triclinic Ca8BaAs5P (space group P1, triclinic) by r²SCAN → unit cell volume 446.1 Å³, number of atoms in the cell 15
Li4NBr (space group R-3m) by r²SCAN → unit cell volume (hexagonal axes, Z = 3) 247.7 Å³, volume per atom 13.76 Å³
orthorhombic GeSiCSn (space group Pmm2, orthorhombic) by GGA-PBEsol → unit cell volume (4 atoms) 71.37 Å³, volume per atom 17.84 Å³
monoclinic Hf2S3Se (space group Pm, monoclinic) by r2SCAN+rVV10 → unit cell volume 138.9 Å³, number of formula units Z 1
tetragonal FeSb2O4 (space group P4_2/mbc, tetragonal) by r2SCAN+U+rVV10 → unit cell volume 437.9 Å³, number of atoms in the cell 28
Cr3Ni3Pd (space group P63/mmc) by r²SCAN → unit cell volume (14 atoms) 175.4 Å³
orthorhombic RuNb3 (space group Immm, orthorhombic) by GGA-PBEsol → unit cell volume 131.1 Å³, number of atoms in the cell 8
orthorhombic VSnO2 (space group Pnnm, orthorhombic) by r2SCAN+U+rVV10 → unit cell volume 216.5 Å³, number of formula units Z 4, volume per atom 13.53 Å³
orthorhombic SnCaO3 (space group Pnma, orthorhombic) by GGA-PBEsol → unit cell volume 247.1 Å³, number of atoms in the cell 20
Ag7Al (space group I4/mmm) by GGA-PBEsol → unit cell volume (16 atoms) 263.1 Å³
GaInO3 (space group C2/m) by DFT-LDA → unit cell volume (Z = 4) 227.1 Å³
orthorhombic InPt2La (space group Amm2, orthorhombic) by r²SCAN → unit cell volume (8 atoms) 176.7 Å³
CdHg3MgSe5 (space group Imm2) by GGA-PBEsol → unit cell volume 564.8 Å³, number of formula units Z 2, volume per atom 28.24 Å³
Sc2O3 (space group P-3m1) by GGA-PBE → unit cell volume (5 atoms) 56.38 Å³
monoclinic MoLiF4 (space group P2_1/c, monoclinic) by r2SCAN+U → unit cell volume 144.0 Å³, number of formula units Z 2
orthorhombic CaMgO2 (space group Pmmn, orthorhombic) by r²SCAN → unit cell volume 92.87 Å³, number of formula units Z 2
monoclinic NbMg2N3 (space group C2/c, monoclinic) by SOGGA → unit cell volume (24 atoms) 290.5 Å³
triclinic Pd3PtTe5Se3 (space group P1, triclinic) by r2SCAN+D3(BJ) → unit cell volume (12 atoms) 272.1 Å³
monoclinic RhAlLi2O4 (space group C2/m, monoclinic) by r²SCAN → unit cell volume (Z = 2) 139.4 Å³, volume per atom 8.710 Å³
SnAs (space group P63/mmc) by MACE-MPA-0 (machine-learned potential) → unit cell volume 98.71 Å³, number of atoms in the cell 4, volume per atom 24.68 Å³
monoclinic Sn3HgPb2Se6 (space group C2/m, monoclinic) by BLYP → unit cell volume 798.8 Å³, number of formula units Z 2
monoclinic SnAl2O5 (space group P2/m, monoclinic) by r2SCAN+rVV10 → unit cell volume 347.5 Å³, number of atoms in the cell 32
HfZr3S8 (space group Pm) by rVV10 → unit cell volume 279.0 Å³, number of atoms in the cell 12, volume per atom 23.25 Å³
cubic PtNa2H6 (space group Fm-3m, cubic) by PET-OMAD-S+D3(BJ) (machine-learned potential) → unit cell volume (Z = 4) 353.6 Å³
rhombohedral MoV2NbO6 (space group R3, rhombohedral) by GGA-PBEsol (remark: doubtful) → unit cell volume (hexagonal axes, Z = 3) 308.9 Å³
tetragonal Mo3Ta3N4 (space group P4mm, tetragonal) by r2SCAN+rVV10 → unit cell volume 115.0 Å³, number of atoms in the cell 10
SnGeSi4O12 (space group C2) by rigid-ion Morse (force field) → unit cell volume 513.9 Å³, number of formula units Z 2
ScB5N6 (space group P-6m2) by PBE+D3(BJ) → unit cell volume 121.7 Å³, number of formula units Z 1, volume per atom 10.15 Å³
BaFe2S3 (space group Cmcm) by GGA-PBEsol → unit cell volume (24 atoms) 455.5 Å³
tetragonal NiWTa2 (space group P4/mmm, tetragonal) by r²SCAN → unit cell volume 62.47 Å³, number of formula units Z 1, volume per atom 15.62 Å³
SrCa5Ge2O2 (space group I4/mmm) by MACE-MPA-0 (machine-learned potential) → unit cell volume (20 atoms) 449.4 Å³
monoclinic Zr2AgSe4 (space group P2/m, monoclinic) by r2SCAN+rVV10 → unit cell volume 164.8 Å³, number of formula units Z 1, volume per atom 23.55 Å³